DFT results

BaSrNBr (R3m, No. 160) by r²SCAN+rVV10 → formation energy relative to the convex hull 0.0 meV/atom, cohesive energy Ec 4.14 eV per atom, mass density 5.09 g/cm³